[HSE06 + spin-orbit coupling] TaCu3Se3S [R3m, rhombohedral], CB electrons: Seebeck coefficient α for a doping density of 1e+18/cm³ at 300 K = -632 μV K⁻¹, Seebeck coefficient α for a doping density of 1e+19/cm³ at 300 K = -434 μV K⁻¹, Seebeck coefficient α for a doping density of 1e+20/cm³ at 300 K = -240 μV K⁻¹, Seebeck coefficient α for a doping density of 1e+21/cm³ at 300 K = -75 μV K⁻¹
[r²SCAN+rVV10] LuRbSe2 [R-3m, rhombohedral], at 600 K: phonon frequency below which 50% of the heat is carried = 50 cm^-1, phonon frequency below which 90% of the heat is carried = 101 cm^-1
[r²SCAN+U+rVV10] MoSeCl3 [C2/c, monoclinic]: net magnetization = 0.00 μB per atom
[HSE06] AlTe [P-6m2]: calculated direct gap Eg^dir = 2.42 eV, bandgap calculated with spin–orbit coupling (SOC) = 1.41 eV, calculated smallest same-k valence-to-conduction gap with SOC = 2.34 eV
[r2SCAN] Y2PdPt [Pmn21]: σ_abs/V for a small spherical nanoparticle in water at λ = 400–700 nm = 19 μm²/μm³, σ_abs/V for a small spherical nanoparticle in water at λ = 700–1350 nm = 6.9 μm²/μm³
[PBEsol] InCu2Rh [P4/mmm, tetragonal], mercury at the indium position (HgIn), 1 in 8: substitution energy E_sub = 0.67 eV
[r2SCAN] HfSe3O9 [Cc, monoclinic]: shortest Se–O bond length = 1.61 Å, shortest Hf–O bond length = 2.02 Å
[r²SCAN+U] VCoO4 [C2/m, monoclinic]: vibrational Helmholtz free energy at 50 K = 84 meV per atom, vibrational Helmholtz free energy at 100 K = 84 meV per atom, vibrational Helmholtz free energy at 200 K = 78 meV per atom, vibrational Helmholtz free energy at 298 K = 67 meV per atom, vibrational Helmholtz free energy at 600 K = 0.0 meV per atom, vibrational Helmholtz free energy at 1000 K = -142 meV per atom
[r2SCAN] SrNb2O6 [Pbam]: ratio of bulk modulus to shear modulus = 2.27, longitudinal sound velocity vL = 6.28 km s⁻¹, transverse wave speed cT = 3.31 km s⁻¹, average speed of sound = 3.70 km s⁻¹, TD = 464 K, theoretical minimum κL = 1.3 W/m·K
[PBEsol] AlCo8TaTi2 [Pmm2, orthorhombic] (remark: doubtful: two programs disagree under PBEsol): spin polarization ratio near the Fermi energy = -9.85 %
[r²SCAN+rVV10] AlCuCaSr [R3m, rhombohedral]: unscreened Drude plasma energy = 3.96 eV, minimum Drude plasma frequency over polarization directions = 3.73 eV, lowest plasmon energy = 10.40 eV, localized surface plasmon resonance quality factor −ε1/ε2 at 633 nm = 1.4, solar absorptance of an opaque sample = 31 %, visible light transmittance of a 10 nm film = 56 %
[r2SCAN] delta-ZnAu2(CN)4 [C2/c]: 3d orbital population per Zn atom (occupied states) = 9.9, band center ε_3d − E_VBM of occupied Zn states = -5.35 eV, 5d orbital population per Au atom (occupied states) = 9.5, band center ε_5d − E_VBM of occupied Au states = -2.53 eV, 2p orbital population per C atom (occupied states) = 2.5, band center ε_2p − E_VBM of occupied C states = -3.94 eV
[r2SCAN] SiGe [F-43m], Sb migration by the interstitial mechanism, ordered zinc-blende, charge -1: ΔEm for migration in the (1 -1 -1) plane = 0.89 eV, 3D migration energy Em (upper bound) = 0.89 eV
[HISS+SOC] KTe [Pbam]: calculated Eg = 1.70 eV
[r2SCAN] HfH2Se [R3m, rhombohedral]: shortest Hf–H bond length = 2.03 Å, H–H nearest-neighbor distance = 2.06 Å, shortest H–Se bond length = 2.55 Å
[r2SCAN] Al4Pt3Ca2Ge [P-4m2, tetragonal]: unscreened Drude plasma energy = 5.18 eV, minimum Drude plasma frequency over polarization directions = 3.02 eV, lowest plasmon energy = 14.45 eV, localized surface plasmon resonance quality factor −ε1/ε2 at 633 nm = 0.52, solar absorptance of an opaque sample = 31 %, visible light transmittance of a 10 nm film = 25 %